DFT results

Formula, Space group, System, Method, Remark, Lowest Γ-point phonon frequency excluding acoustic modes (imaginary reported as negative) [cm⁻¹]
InAl₃SbAs₃, #6, -, PBEsol, -, 45.31
SnCo3Ge2, P6/mmm, -, HSE06, -, 102.9
indium selenide (InSe), #12, ε_biax = -1.5% in the (100) plane, rVV10, doubtful: it relaxed to a cell whose proportions differ from the given one's by over 8%, 48.20
TaPd₂ intermetallic, #71, ε_biax = -0.75% in the (100) plane, PBEsol, -, 123.5
Sb4S3SeTe2, R3m, -, r²SCAN+D3(BJ), -, 13.42
CsAgZnTe2, I-4m2, -, PET-OMat-S+D3(BJ) (machine-learned potential), -, -27.50
rubidium barium bismuth antimonide (Rb₂Ba₂BiSb), #115, fixed K₂Ba₂BiSb cell, PBE0, -, 26.26
Mg2Hg2ZnS5, R3m, -1.5% biaxial strain in the (11-20) plane, PBEsol, -, 19.82